First-principles data

At the PET-OMAD-S (machine-learned potential) level, LiF (Fm-3m) (at 5 GPa) shows a mean linear thermal expansion coefficient at 300 K of 28.92 10⁻⁶/K, a mean Grüneisen parameter at 300 K of 1.758, a heat capacity at constant pressure at 300 K of 41.06 J/(mol K) and an entropy at 298.15 K of 32.48 J/(mol K). Experiment gives LiF (Fm-3m) at ambient pressure a linear thermal expansion coefficient of 37 10⁻⁶/K (273 to 373 K), a Grüneisen parameter of 1.58 (283 K) and a heat capacity of 9.67 cal/(mol K) (273 to 293 K, mean over range). Experiment gives LiF (cubic, Fm-3m) at ambient pressure a standard entropy of 35.9 J/(mol K) (298 K).

According to GGA-PBEsol, Li4Zn3CdAs4 (No. 215) has a mean linear thermal expansion coefficient at 300 K of 16.37 10⁻⁶/K, a mean Grüneisen parameter at 300 K of 1.343, a heat capacity at constant pressure at 300 K of 279.4 J/(mol K) and an entropy at 298.15 K of 372.5 J/(mol K).